DFT results

With r²SCAN+rVV10, we obtain for Ca₄PtBiO (I4mm) a volume-specific absorption cross-section σ_abs/V of a small sphere in H₂O (400–700 nm) of 9.1 μm²/μm³ and a volume-specific absorption cross-section σ_abs/V of a small sphere in H₂O (700–1350 nm) of 7.0 μm²/μm³.
Calculations on Y4AgTeSe2 (P2/m) with r²SCAN+rVV10 yield an intraband plasma frequency of 3.03 eV, an RMS Fermi velocity of 4.05 ×10⁵ m/s, a figure of merit ρ0λ of 23.0 ×10⁻¹⁶ Ω m², a ħω_p,min of 2.65 eV, a largest principal plasma frequency of 3.35 eV and a resistivity scaling figure of merit ρλ for the best axis of 19.3 ×10⁻¹⁶ Ω m².